Calculated properties

compound	space group	case	theory	remark	result
hexagonal KZnAs	P6_3/mmc	-	DFT-HSE06	-	theoretical smallest direct band-gap energy Eg,dir 1.24 eV; theoretical E_gap with SO coupling 1.14 eV
monoclinic BaLaBS4	P2_1/m	at 300 K	DFT-r2SCAN	-	lattice thermal conductivity 0.95 W/mK; κ_lat without phonon-isotope scattering 0.96 W/mK; lattice thermal conductivity κL for 100 nm grains 0.76 W/mK; lattice thermal diffusivity αL 0.61 mm²/s; CV 1.55 MJ/(m³ K); anharmonic phonon line width in % of frequency (heat-capacity-weighted average) 4.7
trigonal NaLiMoCl6	P-31c	-	r2SCAN+U	-	ηQ(Mo) 0.00; magnitude of CQ(Mo) 8.30 MHz; highest nuclear quadrupole resonance frequency of molybdenum 2.49 MHz; principal component of the electric field gradient at the chlorine site 12.1 ×10²¹ V/m²; ηQ(Cl) 0.38; magnitude of CQ(Cl) 23.9 MHz
orthorhombic Sc4Co3Ir	Pmmm	-	DFT-r2SCAN	-	relative change in magnetic moment per unit volumetric strain, (dM/M)/(dV/V) 1.85; bulk modulus 116 GPa
tetragonal La2Ag3Al4Sn	P-4m2	-	DFT-r2SCAN	-	hyperbolic window width 0.00 eV; average interband ε₂ between 800 and 2500 nm 26
monoclinic Zr4Co2In3Ga2	P2/m	-	DFT-r2SCAN	-	magnitude of CQ(Ga) 27.4 MHz; highest nuclear quadrupole resonance frequency of gallium 13.7 MHz
trigonal CoNi2Be3	P-3m1	-	r2SCAN+rVV10	-	bulk modulus 209 GPa
monoclinic PbTcI6	C2/m	-	r2SCAN+rVV10	-	energy separation to the next valence band of the same spin 0.23 eV
monoclinic BeB2S4	Pc	(100) face	DFT-r2SCAN	may be polar	γ_surf 0.7 J m-2
monoclinic Y2NiTiO6	P2_1/c	-	r2SCAN+U	-	mh* (25° from a*) 6.5 m0; m*h,b 12 m0; hole effective mass along a direction 5° from [10−1] 34 m0
triclinic InGa3O6	P-1	Ga(i)	a hydrogen-like model (on r2SCAN's band mass)	a hydrogen-like estimate	donor level below the CBM 0.03 eV
tetragonal CaNiGa	P4/nmm	-	DFT-r2SCAN	-	real permittivity ε′ at 633 nm -4.6; imaginary relative permittivity (2nk) at 633 nm 11
cubic HfFe4Ag	F-43m	-	RPA@PBEsol	doubtful: it includes the strain energy of another functional's geometry	formation enthalpy 0.0 eV/atom
La2GeRuO8	C2	99Ru Mössbauer spectrum	DFT-r2SCAN	-	isomeric shift of ruthenium referred to Ru metal 0.32 mm/s; signed quadrupole coupling constant (QCC) of Ru 1.06 mm/s; principal component of the electric field gradient at the ruthenium site 13.7 ×10²¹ V/m²; ηQ(Ru) 0.46
orthorhombic CuGaTeS	I2_12_12_1	at 600 K	DFT-r2SCAN	-	κL along a 2.5 W/mK; lattice contribution to the b-axis thermal conductivity 2.6 W/mK; κL along c 2.4 W/mK
trigonal CaPd2AgZn2	P-3m1	-	HSE03	-	lowest ω_opt(Γ) (< 0 if imaginary) 66.78 1/cm
elpasolite Cs2KYbF6	-	-	DFT-r2SCAN	-	magnitude of CQ(K) 0.181 MHz; highest nuclear quadrupole resonance frequency of potassium 0.091 MHz; principal component of the electric field gradient at the fluorine site 0.75 ×10²¹ V/m²; ηQ(F) 0.24
orthorhombic ZrSn2Se4	Pbam	positive charge carriers (holes)	HSE06 + spin-orbit coupling	-	S at carrier concentration 1e+18 cm⁻³ and T = 600 K 573 μV/K; S at carrier concentration 1e+19 cm⁻³ and T = 600 K 377 μV/K; S at carrier concentration 1e+20 cm⁻³ and T = 600 K 194 μV/K; S at carrier concentration 1e+21 cm⁻³ and T = 600 K 67 μV/K
trigonal CaK2Se2	P-3m1	+1.6% biaxial strain in the (10-10) plane	GLLB-SC	doubtful	hole eff. mass (directional harmonic avg.) 3.239 m0
hexachlorobenzene (C6Cl6)	-	-0.5% biaxial strain in the (100) plane	DFT (LDA)	doubtful	average electron effective mass 4.65 m0
Ta2NbP	Cmcm	-	DFT-r2SCAN	-	σ_abs/V for a small spherical nanoparticle in water at λ = 400–700 nm 12 μm²/μm³; σ_abs/V for a small spherical nanoparticle in water at λ = 700–1350 nm 4.6 μm²/μm³
amorphous Si60B22Al13Zr5 oxide	-	-	r2SCAN+rVV10	a learned potential made the glass	mass density 2.325 g/cc; elastic modulus 52.489 GPa; mean number of nearest neighbours around a cation 3.852; mean nearest-neighbour bond distance 1.620 Å; energy of formation from the elements -2.913 eV/atom
orthorhombic TiFe6Ga6	Immm	-	r2SCAN + spin-orbit coupling	-	total spin magnetisation (μ₀M_spin) 0.90 T
Y2CuGe3	Fmmm	-	DFT-r2SCAN	-	mean atoms-in-molecules (AIM) charge on Y 1.65 e; mean atoms-in-molecules (AIM) charge on Cu -0.55 e; mean atoms-in-molecules (AIM) charge on Ge -0.92 e
monoclinic C10H12Co2N2O10	P2_1/c	-	r2SCAN+rVV10	-	magnitude of CQ(Co) 112 MHz; highest nuclear quadrupole resonance frequency of cobalt 22.9 MHz
Ti2GeC MAX phase	P6_3/mmc	-	DFT-r2SCAN	-	ωp (E ∥ a) 5.0 eV; plasma energy along the c axis 4.0 eV
Ca2NiRhSi2	P-4m2	-	DFT-r2SCAN	-	formation enthalpy -0.7 eV/atom
cubic Cu6MoO8	Pm-3	-3.6% uniaxial strain along [110]	optB88-vdW	-	theoretical band gap 0.0 eV
Ru2Al3	I4/mmm	-	DFT (LDA)	-	density of states within about 0.2 eV of the Fermi energy 0.274 states/eV per atom
hexagonal La2CuZnSi2	P-6m2	V(La)×, 24-atom cell, from the pure elements	DFT-PBEsol	-	defect formation energy 4.1 eV
V5Si3/Si(110) Schottky junction, with Bi segregated at the interface	-	-	r2SCAN with HSE06 band edges	this method failed its lab check	φBn 0.49 eV; φBp 0.63 eV
LaHfF7	P21	-	DFT-r2SCAN	signs depend on the cell's orientation	second-harmonic generation coefficient d22 -0.16 pm/V; second-harmonic generation coefficient d16 0.06 pm/V; second-harmonic generation coefficient d14 0.05 pm/V; second-harmonic generation coefficient d23 0.03 pm/V